{"compound": "tetragonal MoNiRu2", "space_group": "P4/mmm", "method": "r²SCAN", "interband ε2 (0.5 eV)": 52, "interband ε2 (0.75 eV)": 92, "interband ε2 (1 eV)": 92, "interband ε2 (1.25 eV)": 72, "interband ε2 (1.5 eV)": 65, "interband ε2 (2 eV)": 53}
{"compound": "monoclinic La2GaGe2", "space_group": "C2/m", "method": "r²SCAN", "interband ε2 (0.5 eV)": 37, "interband ε2 (0.75 eV)": 29, "interband ε2 (1 eV)": 23, "interband ε2 (1.25 eV)": 24, "interband ε2 (1.5 eV)": 20, "interband ε2 (2 eV)": 19}
{"compound": "tetragonal LaIrSiN", "space_group": "P4/nmm", "method": "r²SCAN", "interband ε2 (0.5 eV)": 0.18, "interband ε2 (0.75 eV)": 0.39, "interband ε2 (1 eV)": 0.30, "interband ε2 (1.25 eV)": 1.2, "interband ε2 (1.5 eV)": 6.1, "interband ε2 (2 eV)": 6.2}
{"compound": "tetragonal SrScPt", "space_group": "P4/nmm", "method": "r²SCAN", "interband ε2 (0.5 eV)": 41, "interband ε2 (0.75 eV)": 26, "interband ε2 (1 eV)": 13, "interband ε2 (1.25 eV)": 15, "interband ε2 (1.5 eV)": 24, "interband ε2 (2 eV)": 13}
{"compound": "orthorhombic Dy3Cu4Si4", "space_group": "Immm", "method": "r²SCAN", "interband ε2 (0.5 eV)": 36, "interband ε2 (0.75 eV)": 18, "interband ε2 (1 eV)": 16, "interband ε2 (1.25 eV)": 16, "interband ε2 (1.5 eV)": 18, "interband ε2 (2 eV)": 18}
{"compound": "tetragonal Zr2NiAl8", "space_group": "P4/mmm", "method": "r²SCAN", "interband ε2 (0.5 eV)": 84, "interband ε2 (0.75 eV)": 44, "interband ε2 (1 eV)": 33, "interband ε2 (1.25 eV)": 28, "interband ε2 (1.5 eV)": 19, "interband ε2 (2 eV)": 17}
{"compound": "orthorhombic Zr2Ir3Si5", "space_group": "Ibam", "method": "r²SCAN", "interband ε2 (0.5 eV)": 33, "interband ε2 (0.75 eV)": 20, "interband ε2 (1 eV)": 18, "interband ε2 (1.25 eV)": 18, "interband ε2 (1.5 eV)": 17, "interband ε2 (2 eV)": 19}
{"compound": "tetragonal HoZnSn2", "space_group": "P4/nmm", "method": "r²SCAN", "interband ε2 (0.5 eV)": 80, "interband ε2 (0.75 eV)": 33, "interband ε2 (1 eV)": 21, "interband ε2 (1.25 eV)": 16, "interband ε2 (1.5 eV)": 18, "interband ε2 (2 eV)": 25}
{"compound": "LuNiSn4", "space_group": "Cmmm", "method": "r²SCAN", "interband ε2 (3 eV)": 18, "interband ε2 (5 eV)": 7.4}
{"compound": "LaNiAs", "space_group": "I41md", "method": "r²SCAN", "interband ε2 (3 eV)": 8.2, "interband ε2 (5 eV)": 8.6}
{"compound": "monoclinic WAl3", "space_group": "C2/m", "method": "r²SCAN", "interband ε2 (0.5 eV)": 11, "interband ε2 (0.75 eV)": 12, "interband ε2 (1 eV)": 14, "interband ε2 (1.25 eV)": 15, "interband ε2 (1.5 eV)": 18, "interband ε2 (2 eV)": 18}
{"compound": "Lu2Ni2In", "space_group": "P4/mbm", "method": "r²SCAN", "interband ε2 (3 eV)": 11, "interband ε2 (5 eV)": 6.3}
{"compound": "RbPtPb2", "space_group": "Cmcm", "method": "r²SCAN", "interband ε2 (3 eV)": 9.5, "interband ε2 (5 eV)": 6.7}
{"compound": "hexagonal Y3Ni2RhIn3", "space_group": "P-62m", "method": "r²SCAN", "interband ε2 (0.5 eV)": 60, "interband ε2 (0.75 eV)": 46, "interband ε2 (1 eV)": 27, "interband ε2 (1.25 eV)": 20, "interband ε2 (1.5 eV)": 17, "interband ε2 (2 eV)": 15}
{"compound": "ZrNb3Sn2C2", "space_group": "P3m1", "method": "r²SCAN", "interband ε2 (0.5 eV)": 52, "interband ε2 (0.75 eV)": 46, "interband ε2 (1 eV)": 37, "interband ε2 (1.25 eV)": 26, "interband ε2 (1.5 eV)": 19, "interband ε2 (2 eV)": 16}
{"compound": "monoclinic Ba2Ni5Sn4", "space_group": "C2/m", "method": "r²SCAN", "interband ε2 (0.5 eV)": 53, "interband ε2 (0.75 eV)": 30, "interband ε2 (1 eV)": 23, "interband ε2 (1.25 eV)": 21, "interband ε2 (1.5 eV)": 16, "interband ε2 (2 eV)": 11}
{"compound": "orthorhombic Li5Cu4P6", "space_group": "Immm", "method": "r²SCAN", "interband ε2 (0.5 eV)": 11, "interband ε2 (0.75 eV)": 9.2, "interband ε2 (1 eV)": 8.4, "interband ε2 (1.25 eV)": 6.6, "interband ε2 (1.5 eV)": 4.3, "interband ε2 (2 eV)": 3.5}
{"compound": "orthorhombic NbBeBi", "space_group": "Cmcm", "method": "r2SCAN+rVV10", "interband ε2 (3 eV)": 19, "interband ε2 (5 eV)": 8.5}
{"compound": "orthorhombic Sc3P2", "space_group": "Pnma", "method": "r²SCAN", "interband ε2 (0.5 eV)": 56, "interband ε2 (0.75 eV)": 33, "interband ε2 (1 eV)": 20, "interband ε2 (1.25 eV)": 15, "interband ε2 (1.5 eV)": 13, "interband ε2 (2 eV)": 6.6}
{"compound": "Mg2NbIr3", "space_group": "Cmmm", "method": "r²SCAN", "interband ε2 (0.5 eV)": 62, "interband ε2 (0.75 eV)": 42, "interband ε2 (1 eV)": 38, "interband ε2 (1.25 eV)": 32, "interband ε2 (1.5 eV)": 27, "interband ε2 (2 eV)": 20}
{"compound": "YScP2", "space_group": "R-3m", "method": "r²SCAN", "interband ε2 (3 eV)": 10, "interband ε2 (5 eV)": 8.4}
{"compound": "hexagonal MnCo3", "space_group": "P-6m2", "method": "r²SCAN", "interband ε2 (3 eV)": 16, "interband ε2 (5 eV)": 5.9}
{"compound": "tetragonal YPd9Sn2", "space_group": "P4/mmm", "method": "r²SCAN", "interband ε2 (3 eV)": 13, "interband ε2 (5 eV)": 7.6}
{"compound": "orthorhombic YRu2Al10", "space_group": "Cmcm", "method": "r²SCAN", "interband ε2 (0.5 eV)": 44, "interband ε2 (0.75 eV)": 38, "interband ε2 (1 eV)": 31, "interband ε2 (1.25 eV)": 28, "interband ε2 (1.5 eV)": 26, "interband ε2 (2 eV)": 35}